{"compound": "Ga8Si29Te63 glass (at.%)", "method": "r2SCAN+rVV10", "remark": "a learned potential made the glass", "vibrational entropy at 300 K [k_B per atom]": 4.92, "zero-point energy [meV/atom]": 30.4}
{"compound": "La3IrSb", "space_group": "Pnma", "method": "r2SCAN+rVV10", "energy above hull [meV/atom]": 32, "cohesive energy [eV/atom]": 5.61, "states at Fermi level [per eV per atom]": 0.54, "unenhanced Sommerfeld coefficient [mJ/(mol K²)]": 6.40, "density [g/cm³]": 7.83, "formation energy with spin-orbit coupling [eV/atom]": -0.987}
{"compound": "Mn3Fe9NiPt2", "space_group": "Cm, #8", "method": "PBEsol+DMFT", "electronic heat capacity coefficient γ [mJ/(mol K²)]": 223.8}
{"compound": "Cu3Co4Si", "space_group": "I4/mmm, #139", "method": "PBEsol+DMFT", "electronic heat capacity coefficient γ [mJ/(mol K²)]": 75.856}
{"compound": "Sr2Au17", "space_group": "R-3m", "method": "DFT-r2SCAN", "energy above hull [meV/atom]": 0.0, "cohesive energy [eV/atom]": 3.56, "states at Fermi level [per eV per atom]": 0.21, "unenhanced Sommerfeld coefficient [mJ/(mol K²)]": 9.5, "density [g/cm³]": 15.45, "formation energy with spin-orbit coupling [eV/atom]": -0.304}
{"compound": "BaRu2O6", "space_group": "Pbam, #55", "system": "(100) facet, 6.0 Å film", "method": "PBEsol+DMFT", "electronic heat capacity coefficient γ [mJ/(mol K²)]": 19.971}
{"compound": "Pt7InAs2", "space_group": "I4/mmm", "method": "DFT-r2SCAN", "energy above hull [meV/atom]": 57, "cohesive energy [eV/atom]": 5.11, "states at Fermi level [per eV per atom]": 0.28, "unenhanced Sommerfeld coefficient [mJ/(mol K²)]": 6.6, "density [g/cm³]": 16.25, "formation energy with spin-orbit coupling [eV/atom]": -0.272}
{"compound": "TaRhNi2", "space_group": "I-4m2, #119", "method": "PBEsol+DMFT", "electronic heat capacity coefficient γ [mJ/(mol K²)]": 8.112}
{"compound": "La6CuAl", "space_group": "I4/mmm, #139", "method": "DFT-r2SCAN", "energy above hull [meV/atom]": 54, "cohesive energy [eV/atom]": 4.00, "states at Fermi level [per eV per atom]": 1.01, "unenhanced Sommerfeld coefficient [mJ/(mol K²)]": 19.12, "density [g/cm³]": 5.92}
{"compound": "Ti6PtIn", "space_group": "Pm-3, #200", "method": "PBEsol+DMFT", "electronic heat capacity coefficient γ [mJ/(mol K²)]": 29.064}
{"compound": "TaMoSiC3", "space_group": "Cm", "method": "PBEsol+DMFT", "electronic heat capacity coefficient γ [mJ/(mol K²)]": 7.656}
{"compound": "V3ZnN2", "space_group": "P63/mmc", "method": "PBEsol+DMFT", "electronic heat capacity coefficient γ [mJ/(mol K²)]": 12.018}
{"compound": "MgCdSe2", "space_group": "P-4m2, #115", "method": "DFT-PBEsol", "mean linear thermal expansion coefficient at 300 K [10⁻⁶/K]": 4.057, "mean Grüneisen parameter at 300 K": 0.422, "heat capacity at constant pressure at 300 K [J/(mol K)]": 94.28, "entropy at 298.15 K [J/(mol K)]": 152.48}
{"compound": "VS2 (vanadium disulfide)", "space_group": "R-3m, #166", "system": "+1.6% biaxial strain in the (0001) plane", "method": "PBEsol+DMFT", "electronic heat capacity coefficient γ [mJ/(mol K²)]": 10.173}
{"compound": "Ge47As16Se37 glass (at.%)", "method": "r2SCAN+rVV10", "remark": "a learned potential made the glass", "vibrational entropy at 300 K [k_B per atom]": 4.59, "zero-point energy [meV/atom]": 28.3}
{"compound": "Y2MgCo2", "space_group": "P4/mbm, #127", "method": "DFT-r2SCAN", "energy above hull [meV/atom]": 75, "cohesive energy [eV/atom]": 3.93, "states at Fermi level [per eV per atom]": 0.65, "unenhanced Sommerfeld coefficient [mJ/(mol K²)]": 7.65, "density [g/cm³]": 5.07}